Task: estimate the r2SCAN+rVV10 result for a-InGeS (atomic ratio In:Ge:S = 10:5:85) (remark: a learned potential made the glass).
Answer: phonon contribution to the entropy at 300 K 3.96 k_B per atom and phonon zero-point energy 40.9 meV/atom